Calculated properties

r2SCAN gives CsYMo2O8 (P2/c) an electron density of states mass of 3.7 m_e, an effective density of conduction states at 300 K of 1.8e+20 per cm³, a distance to the next conduction band of 0.07 eV, a hole mass of 3.9 m_e, a hole density of states mass of 5.0 m_e and an effective density of valence states at 300 K of 2.8e+20 per cm³.
r²SCAN+rVV10 gives Sr2ZnSbAs (Cmc21) an electron density of states mass of 0.15 m_e, an effective density of conduction states at 300 K of 1.5e+18 per cm³, a distance to the next conduction band of 0.64 eV, a hole mass of 0.40 m_e, a hole density of states mass of 0.60 m_e and an effective density of valence states at 300 K of 1.2e+19 per cm³.
r²SCAN+rVV10 predicts that Li2Pu2Br7 (P-1) has an electron density of states mass of 12 m_e, an effective density of conduction states at 300 K of 1e+21 per cm³, a distance to the next conduction band of its spin of 0.06 eV, a distance to the conduction bottom of the other spin of 1.74 eV, a hole mass of 46 m_e and a hole density of states mass of 9.7 m_e.
r²SCAN+U predicts that FeSe4O10 (Pnc2) has an electron density of states mass of 5.4 m_e, an effective density of conduction states at 300 K of 3.2e+20 per cm³, a distance to the next conduction band of its spin of 0.00 eV, a hole mass of 5.7 m_e, a hole density of states mass of 6.9 m_e and an effective density of valence states at 300 K of 4.5e+20 per cm³.
r²SCAN+rVV10 gives K4BaBr6 (Cmcm) an electron density of states mass of 0.63 m_e, an effective density of conduction states at 300 K of 1.3e+19 per cm³, a distance to the next conduction band of 0.00 eV, a hole mass of 2.7 m_e, a hole density of states mass of 3.2 m_e and an effective density of valence states at 300 K of 1.5e+20 per cm³.
r²SCAN+U predicts that BaDy2CoO5 (Pnma) has an electron density of states mass of 4.7 m_e, an effective density of conduction states at 300 K of 2.5e+20 per cm³, a distance to the next conduction band of its spin of 0.00 eV, a hole mass of 38 m_e, a hole density of states mass of 20 m_e and an effective density of valence states at 300 K of 2.3e+21 per cm³.
r2SCAN predicts that LiMnNpS4 (C2/c) has an electron density of states mass of 1.1 m_e, an effective density of conduction states at 300 K of 2.9e+19 per cm³, a distance to the next conduction band of its spin of 0.07 eV, a distance to the conduction bottom of the other spin of 0.98 eV, a hole mass of 1.4 m_e and a hole density of states mass of 1.9 m_e.
r2SCAN gives Cs3PdF6 (P4/mnc) an electron density of states mass of 3.2 m_e, an effective density of conduction states at 300 K of 1.4e+20 per cm³, a distance to the next conduction band of its spin of 0.02 eV, a hole density of states mass of 19 m_e, an effective density of valence states at 300 K of 2e+21 per cm³ and a distance to the next valence band of its spin of 0.00 eV.
r²SCAN+rVV10 gives CaY2Te4 (Imma) an electron density of states mass of 0.50 m_e, an effective density of conduction states at 300 K of 8.9e+18 per cm³, a distance to the next conduction band of 0.06 eV, a hole mass of 0.61 m_e, a hole density of states mass of 0.68 m_e and an effective density of valence states at 300 K of 1.4e+19 per cm³.
r²SCAN+U gives K3Ni2PaO6 (C2/m) an electron density of states mass of 15 m_e, an effective density of conduction states at 300 K of 1.5e+21 per cm³, a distance to the next conduction band of its spin of 0.10 eV, a distance to the conduction bottom of the other spin of 0.01 eV, a hole mass of 4.9 m_e and a hole density of states mass of 3.7 m_e.
r²SCAN+rVV10 predicts that Rb2RuBr4F2 (C2/m) has an electron density of states mass of 25 m_e, an effective density of conduction states at 300 K of 3.2e+21 per cm³, a distance to the next conduction band of its spin of 0.00 eV, a hole mass of 2.8 m_e, a hole density of states mass of 4.1 m_e and an effective density of valence states at 300 K of 2.1e+20 per cm³.
r²SCAN+U predicts that Nb2VO6 (P42/mnm) has an electron density of states mass of 4.4 m_e, an effective density of conduction states at 300 K of 2.3e+20 per cm³, a distance to the next conduction band of its spin of 0.05 eV, a hole mass of 4.2 m_e, a hole density of states mass of 6.2 m_e and an effective density of valence states at 300 K of 3.9e+20 per cm³.